Sn₂P₂TeSe (Imm2); r2SCAN meta-GGA; unit cell volume (12 atoms): 310.8 Å³
LiAgS (F4̄3m); r2SCAN meta-GGA; unit cell volume (12 atoms): 212.8 Å³